DFT results

## VFe$_{6}$Al (P4/mmm, no. 123)
r2SCAN meta-GGA results
bulk resistivity times mean free path along the axis where the product is largest: 15.7 ×10⁻¹⁶ Ω m²
current spin polarization: 63 %

## La$_{2}$MgGa$_{3}$Al$_{4}$ (P-4m2, no. 115)
r2SCAN meta-GGA results
bulk resistivity times mean free path along the axis where the product is largest: 19.6 ×10⁻¹⁶ Ω m²

## ScZrNS (R3m, no. 160)
r2SCAN meta-GGA results
bulk resistivity times mean free path along the axis where the product is largest: 83.5 ×10⁻¹⁶ Ω m²

## Ca$_{2}$Ag$_{4}$Al$_{3}$ (Cmce, no. 64)
r2SCAN meta-GGA results
bulk resistivity times mean free path along the axis where the product is largest: 22.5 ×10⁻¹⁶ Ω m²

## V$_{3}$W (Cmcm, no. 63)
r2SCAN meta-GGA results
bulk resistivity times mean free path along the axis where the product is largest: 14.9 ×10⁻¹⁶ Ω m²

## SrNi6Zn6 (Immm)
r2SCAN meta-GGA results
bulk resistivity times mean free path along the axis where the product is largest: 22.0 ×10⁻¹⁶ Ω m²

## Sr$_{2}$Ni$_{3}$IrSb$_{4}$ (P-4m2, no. 115)
r2SCAN meta-GGA results
bulk resistivity times mean free path along the axis where the product is largest: 41.7 ×10⁻¹⁶ Ω m²
current spin polarization: 2 %

## Mn$_{6}$CoRu (Cmmm, no. 65)
r2SCAN meta-GGA results
bulk resistivity times mean free path along the axis where the product is largest: 24.8 ×10⁻¹⁶ Ω m²
current spin polarization: 20 %

## Ti$_{3}$Pd$_{3}$Au$_{2}$ (P4/mmm, no. 123)
r2SCAN meta-GGA results
bulk resistivity times mean free path along the axis where the product is largest: 54.2 ×10⁻¹⁶ Ω m²

## MgPt$_{6}$Sb (P4/mmm, no. 123)
r2SCAN meta-GGA results
bulk resistivity times mean free path along the axis where the product is largest: 19.0 ×10⁻¹⁶ Ω m²

## Cr2TiSe4 (Cm)
r2SCAN meta-GGA results
bulk resistivity times mean free path along the axis where the product is largest: 161 ×10⁻¹⁶ Ω m²
current spin polarization: 100 %

## Ir$_{5}$In$_{2}$Sn$_{5}$ (I4mm, no. 107)
r2SCAN meta-GGA results
bulk resistivity times mean free path along the axis where the product is largest: 24.5 ×10⁻¹⁶ Ω m²